Calculated properties

formula & symmetry & theory & result \\
\hline
MoSc$_{3}$N$_{4}$ & Pm$\bar{3}$m & DFT (r2SCAN) & volume of the unit cell 87.84 Å³; number of formula units Z 1 \\
AcAsTe & Pnma & DFT (r2SCAN) & unit cell volume 378.8 Å³; number of atoms in the cell 12 \\
elemental silicon & P4$_{2}$/mnm & DFT (LDA) & cell volume 272.9 Å³; number of atoms in the cell 12; volume per atom 22.74 Å³ \\
Pb2Ge2Se2TeS & P4/mmm & PET-MAD-S 1.6 (machine-learned potential) & unit-cell volume 217.6 Å³; number of formula units Z 1 \\
tetragonal BiOI & P4/nmm & r²SCAN+rVV10 & volume of the conventional unit cell (Z = 2) 147.1 Å³ \\
Bi$_{2}$ZnBa & I4/mmm & r²SCAN+rVV10 & unit cell volume 505.6 Å³; number of atoms in the cell 16; volume per atom 31.60 Å³ \\
Ir$_{7}$Fe & Fm$\bar{3}$m & DFT (PBEsol) & conventional cell volume 440.3 Å³; number of formula units Z 4; volume per atom 13.76 Å³ \\
PdB & P-1 & DFT (r2SCAN) & unit cell volume (36 atoms) 412.2 Å³ \\
FeZn$_{3}$O$_{4}$ & P4/mmm & r²SCAN+U & volume of the conventional unit cell 78.96 Å³; number of atoms in the cell 8 \\
Al$_{2}$InP$_{3}$ & P3m1 & DFT (PBE) & unit-cell volume 135.6 Å³; number of atoms in the cell 6 \\
Sn$_{3}$Ag$_{5}$Ni$_{4}$ & P3m1 & vdW-DF2 & volume of the unit cell (12 atoms) 226.0 Å³ \\
Ta2Ti2PN3 & I4/mmm & DFT (LDA) & volume of the conventional unit cell 176.4 Å³; number of formula units Z 2 \\
LiLaGe & P-62m & DFT (PBE) & cell volume 215.0 Å³; number of atoms in the cell 9 \\
ordered NaLiS$_{0.5}$Se$_{0.5}$ & P4mm & DFT (PBEsol) & unit-cell volume (6 atoms) 111.6 Å³ \\
Ga$_{2}$Co$_{5}$Mn & P4/mmm & DFT (r2SCAN) & volume of the conventional unit cell (8 atoms) 92.16 Å³ \\
ZnBeSeTe & P222$_{1}$ & PET-OMAD-S (machine-learned potential) & unit cell volume 177.5 Å³; number of atoms in the cell 8; volume per atom 22.19 Å³ \\